Computed values

IrCu2Ag (P4/mmm) / r2SCAN meta-GGA (remark: the magnetic order is undecided) / net moment per formula unit 0.63 μB
FeNi₄Pt₄ (I4/mmm, #139) / r2SCAN meta-GGA / magnetic moment 7.90 μB per formula unit
MnPtTe₂ (Pmma, #51) / HSE06 hybrid DFT (remark: another spin order may be lower) / M_tot per f.u. 3.82 μ_B
Zr₄Ir₇Ge₆ (Im-3m, #229) / DFT (PBE) / net magnetic moment 0.00 μB/formula unit
trirutile MgSb₂O₆ / r2SCAN meta-GGA / magnetic moment 0.00 μB per formula unit
MoSi₅Sn₆ (P3m1, #156) / HSE06 hybrid DFT (remark: another spin order may be lower) / net moment per formula unit 2.04 μB
Th₂Mn₂In (Cmmm, #65) / r2SCAN meta-GGA / total magnetic moment 6.4 μB/formula unit
BaAc₂GeSe₂ (Pmmn, #59) / r2SCAN+rVV10 / magnetic moment 0.00 μB per formula unit
KOCN (Ima2, #46) / r2SCAN meta-GGA / net magnetic moment 0.00 μB/formula unit
MgCrFe₂B₄ (Pmmm, #47) / r2SCAN meta-GGA (remark: other calculations of this phase find no net moment) / total magnetic moment 2.86 μB/formula unit
Ba₃In₄Bi₄ (C2/m, #12) / r2SCAN+rVV10 / total magnetic moment 0.00 μB per formula unit
NaCa₆Ni₃O₁₂ (C2, #5) / r2SCAN+U / total magnetic moment 0.00 μB/formula unit